First-principles data

Calculations on monoclinic MgSn(AsO₄)₂ (C2/m, No. 12) with HSE06 yield a calculated energy gap of 3.68 eV.

Calculations on tetragonal Ag₄SnTe₅ (I4/m, No. 87) with HSE06 yield a calculated energy gap of 0.00 eV.

Calculations on rhombohedral YZnPO (R3̄m, No. 166) with GW (G₀W₀@r2SCAN) yield a calculated energy gap of 2.17 eV.

With r2SCAN+rVV10, we obtain for triclinic KGaSe₃ (P1, No. 1) a calculated energy gap of 2.04 eV.

With GW (G₀W₀@r2SCAN), we obtain for monoclinic ordered Hg₀.₅Zn₀.₅Se (Cm, No. 8) a calculated energy gap of 0.87 eV.

Calculations on orthorhombic SrMgN (Cmcm, No. 63) with HSE06 yield a calculated energy gap of 0.00 eV.

With HSE06, we obtain for monoclinic FeNb₄C₂S₄ (P2/m, No. 10) a calculated energy gap of 0.00 eV.

With HSE06, we obtain for LiCaMgAl2SbTe4 (P1) a calculated energy gap of 2.81 eV.

With SG4, we obtain for cubic Zn₇Al (Fm3̄m, No. 225) a calculated energy gap of 0.00 eV.

Calculations on trigonal CsLuAu₂Sb₂ (P3̄m1, No. 164) with r²SCAN yield a calculated energy gap of 0.00 eV.

With r²SCAN, we obtain for cubic HfTa₃C₄ (Pm3̄m, No. 221) a calculated energy gap of 0.00 eV.

With r²SCAN, we obtain for rhombohedral Ca₂Cd₉Zn₈ (R3̄m, No. 166) a calculated energy gap of 0.00 eV.

With HLE16, we obtain for monoclinic C₂₀H₁₈ (C2, No. 5) (+3.6% biaxial strain parallel to (001)) a calculated energy gap of 3.30 eV.

With GW (G₀W₀@HSE06), we obtain for triclinic C₁₆H₄Cl₄N₄ (P1̄, No. 2) a calculated energy gap of 3.37 eV.

Calculations on Cd4SbAsBr2 (I-4) with r2SCAN+SOC yield a calculated energy gap of 0.87 eV.

Calculations on triclinic C₈H₁₁Cl₂CuN₂ (P1̄, No. 2) with r2SCAN+rVV10 yield a calculated energy gap of 2.19 eV.